[HSE06] 4H-carborundum (P63mc, no. 186), defect pair of a N substitutional on C and a Be substitutional on Si (remark: shallow levels aren't counted): highest stable charge state = 0 e, lowest stable charge state q_min = -1 e
[HSE06] wurtzite GaN (P63mc), As on N's site next to Sc on Ga's site (remark: shallow levels aren't counted): highest stable charge state = 2 e, lowest stable charge state q_min = 0 e